AuAg4Zn4 (I4/mmm)
functional: DFT (PBEsol)
conventional cell volume: 277.8 Å³
number of formula units Z: 2

Gd3Fe3Pb4 (I-43d)
functional: PBE+U
unit cell volume: 980.4 Å³
number of formula units Z: 4

PaCuSi (P63/mmc)
functional: r2SCAN meta-GGA
cell volume (Z = 2): 109.4 Å³
volume per atom: 18.24 Å³

NiAs-type CuSn
functional: r2SCAN meta-GGA
unit-cell volume (4 atoms): 74.36 Å³

hcp Cs
functional: PBE+D3(BJ)
conventional cell volume: 233.7 Å³
number of atoms in the cell: 2

Li2CdSiTe4 (I-42m)
functional: HSE06+D3
unit-cell volume: 451.8 Å³
number of formula units Z: 2

Tl2SiBrI5 (I4mm)
functional: MACE-MPA-0 (machine-learned potential)
unit cell volume (Z = 2): 708.7 Å³

ZnSnN2 (Ima2)
functional: DFT-LDA
cell volume: 262.1 Å³
number of formula units Z: 4

Ca2Mn3As2O2 (I-4m2)
functional: DFT (PBEsol)
cell volume V (Z = 2): 263.3 Å³

Li3Zn (P4/mmm)
functional: HSE06 hybrid DFT
remark: doubtful: it relaxed to a cell whose proportions differ from the given one's by over 8%
unit-cell volume: 70.09 Å³
number of formula units Z: 1

SrSn3S4 (Pm)
functional: r2SCAN meta-GGA
unit-cell volume (Z = 1): 204.2 Å³

SiGe4C (Cm)
functional: HSE06 hybrid DFT
volume of the unit cell (12 atoms): 218.8 Å³
volume per atom: 18.23 Å³